[r²SCAN] Al1 Ir2 Mn2 Si1 Ti2 (P-4m2, tetragonal): quadrupole coupling size (Al) = 0.727 MHz, highest NQR line (Al) = 0.198 MHz
[r²SCAN] Cu3Pd4O12 (Im-3): quadrupole coupling size (O) = 11.9 MHz, highest NQR line (O) = 3.53 MHz
[r²SCAN] RbMgCdF6 (C2/m): quadrupole coupling size (Mg) = 12.5 MHz, highest NQR line (Mg) = 3.59 MHz
[r²SCAN] Mg1 Sn3 Sr2 Zn4 (P-4m2, tetragonal): quadrupole coupling size (Mg) = 6.95 MHz, highest NQR line (Mg) = 2.09 MHz
[r²SCAN] Nb1 Ni1 Pt1 Rh1 (I-4m2, tetragonal): quadrupole coupling size (Ni) = 19.2 MHz, highest NQR line (Ni) = 9.59 MHz, field gradient Vzz (Rh) = 3.23 ×10²¹ V/m², field gradient's asymmetry (Rh) = 0.00
[r²SCAN] Ba3MgGeN4 (Pnna): quadrupole coupling size (Ge) = 16.6 MHz, highest NQR line (Ge) = 2.74 MHz
[r2SCAN+rVV10] Bi1 Ca2 Eu1 Na3 Sb2 (Amm2, orthorhombic): quadrupole coupling size (Eu) = 229 MHz, highest NQR line (Eu) = 68.7 MHz, field gradient Vzz (Bi) = -28.8 ×10²¹ V/m², field gradient's asymmetry (Bi) = 0.17, quadrupole coupling size (Bi) = 294 MHz, highest NQR line (Bi) = 48.9 MHz
[r²SCAN] C1 Cr1 Ga1 Ti1 (P63mc, hexagonal): quadrupole coupling size (Cr) = 3.07 MHz, highest NQR line (Cr) = 1.72 MHz, field gradient Vzz (Ga) = -13.9 ×10²¹ V/m², field gradient's asymmetry (Ga) = 0.12, quadrupole coupling size (Ga) = 57.3 MHz, highest NQR line (Ga) = 28.7 MHz
[r²SCAN] Ta3VRu (C2/m): quadrupole coupling size (Ru) = 46.9 MHz, highest NQR line (Ru) = 13.5 MHz
[r²SCAN] Ba2 Cu1 P2 Pd1 (P-6m2, hexagonal): quadrupole coupling size (Cu) = 54.9 MHz, highest NQR line (Cu) = 27.4 MHz
[r2SCAN+rVV10] Br6 In1 Pb1 Y1 (P-31c, trigonal): quadrupole coupling size (In) = 13.9 MHz, highest NQR line (In) = 2.31 MHz, field gradient Vzz (Br) = -12.0 ×10²¹ V/m², field gradient's asymmetry (Br) = 0.25, quadrupole coupling size (Br) = 89.7 MHz, highest NQR line (Br) = 45.3 MHz
[r²SCAN] S phase (MgCuAl2): quadrupole coupling size (Cu) = 4.74 MHz, highest NQR line (Cu) = 2.46 MHz, field gradient Vzz (Al) = 0.85 ×10²¹ V/m², field gradient's asymmetry (Al) = 0.96, quadrupole coupling size (Al) = 3.02 MHz, highest NQR line (Al) = 0.805 MHz
[r2SCAN+rVV10] As2 Ba1 Ca2 (P-3m1, trigonal): quadrupole coupling size (Ca) = 1.21 MHz, highest NQR line (Ca) = 0.260 MHz, field gradient Vzz (As) = 1.53 ×10²¹ V/m², field gradient's asymmetry (As) = 0.00, quadrupole coupling size (As) = 11.5 MHz, highest NQR line (As) = 5.75 MHz
[r2SCAN+rVV10] Br3 Ge1 Na1 (R3c, rhombohedral): quadrupole coupling size (Ge) = 10.6 MHz, highest NQR line (Ge) = 1.76 MHz, field gradient Vzz (Br) = 26.0 ×10²¹ V/m², field gradient's asymmetry (Br) = 0.23, quadrupole coupling size (Br) = 194 MHz, highest NQR line (Br) = 97.9 MHz
[r²SCAN] Ba2 F2 O1 (P42/mcm, tetragonal): quadrupole coupling size (O) = 0.278 MHz, highest NQR line (O) = 0.083 MHz, field gradient Vzz (F) = 1.37 ×10²¹ V/m², field gradient's asymmetry (F) = 0.28
[r²SCAN] langasite-type La3Zn3SbSi2O14: quadrupole coupling size (Zn) = 21.0 MHz, highest NQR line (Zn) = 6.26 MHz, field gradient Vzz (Sb) = -0.29 ×10²¹ V/m², field gradient's asymmetry (Sb) = 0.00, quadrupole coupling size (Sb) = 3.83 MHz, highest NQR line (Sb) = 1.15 MHz